HSE06 with spin–orbit coupling run on Zn0.875Cd0.125Se0.9375Te0.0625/ZnSe0.9375Te0.0625 interface on GaAs(001) finished: conduction band step from Zn0.875Cd0.125Se0.9375Te0.0625 to ZnSe0.9375Te0.0625 = 0.145 eV, valence band step from ZnSe0.9375Te0.0625 to Zn0.875Cd0.125Se0.9375Te0.0625 = 0.052 eV, calculated band gap of Zn0.875Cd0.125Se0.9375Te0.0625 = 1.983 eV, calculated band gap of ZnSe0.9375Te0.0625 = 2.180 eV
DFT-HSE06 run on copper scandium selenide (Cu3ScSe3) (#148) finished: formation energy from the elements = -0.86 eV atom⁻¹
DFT-r2SCAN run on Pd4Pt5Ag2 (C2/m) finished: total DOS at the Fermi energy calculated with SOC = 1.07 per eV per atom
DFT-r2SCAN run on NaTl-type NaIn finished: lightness in the CIE L*a*b* color space = 88, color coordinate a* = -4, b* value = 3, CIELAB chroma C* = 5
optB88-vdW run on C6H6Cl6FeO9Ru2 (#2), under 1 GPa pressure finished: magnetic moment per atom = 0.13 μB per atom
DFT-r2SCAN run on Mn5GaSe8 (F-43m) finished: magnetic moment per atom = 0.86 μB per atom
DFT-r2SCAN run on tantalum zinc nitride (Ta3Zn3N) (#227) finished: crystallographic density D_x = 12.93 g/cm3, energy relative to the most stable decomposition products = -1 meV atom⁻¹, atomisation energy per atom = 5.27 eV atom⁻¹, electronic density of states at the Fermi level N(E_F) = 0.52 per eV per atom
r2SCAN with HSE06 band edges run on silver fluorosulfonate (#4), vacant Ag site (VAg), Wyckoff position 2a (0.21, 0, 0.19) (remark: further charges may be stable; Its formation energy is below zero at every Fermi level, so either the crystal takes up this defect in bulk, or a competing phase that would limit it isn't listed) finished: no-phonon line energy for electron trapping by the defect in charge state 0 = 2.66 eV, reorganization energy for electron capture by the q = 0 defect = 1.19 eV, mean phonon energy ħω for electron capture at q = 0 = 67 meV, classical electron capture barrier ΔE_b (initial charge 0) = 0.45 eV, peak photon energy emitted if electron capture by the 0 charge state is radiative = 1.47 eV, full width at half maximum of the emission band at 300 K for electron capture at charge 0 = 0.72 eV